When Cd$_5$Hg$_7$S$_{12}$ in Pm, #6 is calculated with Stillinger-Weber (force field), the conventional cell volume (24 atoms) is 600.2 Å³.
We ran revPBE on rock-salt HfN in Fm-3m and found that its volume of the conventional unit cell is 94.73 Å³, its number of atoms in the cell is 8 and its volume per atom is 11.84 Å³.
When SrH$_4$O$_2$BrCl in Cm, #8 is calculated with HSE06 (remark: doubtful: it relaxed to a cell whose proportions differ from the given one's by over 8%), the volume of the conventional unit cell (Z = 2) is 354.9 Å³.
When Pb$_3$ZnSe$_2$Te$_2$ in R$\bar{3}$m, #166 is calculated with HSE03, the conventional cell volume (hexagonal axes, 24 atoms) is 696.5 Å³.
When L12 Pd3Sn in Pm-3m is calculated with r2SCAN, the cell volume is 64.36 Å³, the number of formula units Z is 1 and the volume per atom is 16.09 Å³.
We ran PET-OMat-S (machine-learned potential) on B$_4$NP$_2$As in R3m, #160 and found that its unit cell volume (hexagonal axes, Z = 3) is 261.6 Å³.
When Cd$_3$MnSe$_4$ in R3m, #160 is calculated with r²SCAN+rVV10 (remark: not the ground state), the unit cell volume (hexagonal axes, 24 atoms) is 661.9 Å³ and the volume per atom is 27.58 Å³.
We ran r2SCAN on MgCd2Zn3O6 in R3 and found that its unit cell volume (hexagonal axes, 36 atoms) is 473.4 Å³.
We ran vdW-DF2 on Li$_2$TiN$_2$ in P$\bar{3}$m1, #164 and found that its unit cell volume is 46.04 Å³ and its number of atoms in the cell is 5.
When HfZrIr$_2$W$_2$ in Imm2, #44 is calculated with r2SCAN, the unit cell volume is 209.3 Å³ and the number of formula units Z is 2.
We ran HSE06 on LiBaP in P6$_3$/mmc, #194 and found that its cell volume is 152.1 Å³ and its number of atoms in the cell is 6.
When Rb$_2$RaH$_4$ in I$\bar{4}$2d, #122 is calculated with r²SCAN+rVV10, the volume of the conventional unit cell is 614.3 Å³ and the number of formula units Z is 4.
We ran r2SCAN on Sr4HfO6 in R-3c and found that its volume of the conventional unit cell (hexagonal axes) is 1034 Å³ and its number of formula units Z is 6.
When TiSiC2 in R3m is calculated with PBEsol, the conventional cell volume (hexagonal axes) is 139.1 Å³ and the number of formula units Z is 3.
We ran SCAN+rVV10 on LaZnAl in Imma, #74 and found that its volume of the conventional unit cell is 253.8 Å³, its number of atoms in the cell is 12 and its volume per atom is 21.15 Å³.
When AgAsOS in P2$_1$, #4 is calculated with r2SCAN, the cell volume V is 331.5 Å³ and the number of atoms in the cell is 16.